PuAl3 (Pm-3m); r²SCAN; DOS within ~0.4 eV of EF 0.913 states/eV per atom; maximum spin magnetic moment on a single atom 5.199 μB
Ti3Ta2NbRu6 (P4mm), neutral Ta vacancy (next to 8 Ru, 4 Ta and 2 Ti), 24 atoms per supercell; vdW-DF-cx; DOS within ~0.4 eV of EF 0.462 states/eV per atom